Simulation summary

| formula | space group | method | result |
|---|---|---|---|
| trigonal dititanium carbide | R-3m, No. 166 | DFT-r2SCAN | interband ε<sub>2</sub> at 3 eV 11; interband ε<sub>2</sub> at 5 eV 11 |
| Ni<sub>3</sub>GaTe<sub>2</sub> | P6<sub>3</sub>/mmc, No. 194 | r2SCAN+rVV10 | interband ε<sub>2</sub> at 0.5 eV 61; interband ε<sub>2</sub> at 0.75 eV 34; interband ε<sub>2</sub> at 1 eV 25; interband ε<sub>2</sub> at 1.25 eV 20; interband ε<sub>2</sub> at 1.5 eV 9.5; interband ε<sub>2</sub> at 2 eV 14 |
| Sc4Rh2Ag | R-3m | DFT-r2SCAN | interband ε<sub>2</sub> at 3 eV 11; interband ε<sub>2</sub> at 5 eV 11 |
| CaCu<sub>2</sub>Si<sub>2</sub> | P4/nmm, No. 129 | DFT-r2SCAN | interband ε<sub>2</sub> at 3 eV 9.8; interband ε<sub>2</sub> at 5 eV 8.2 |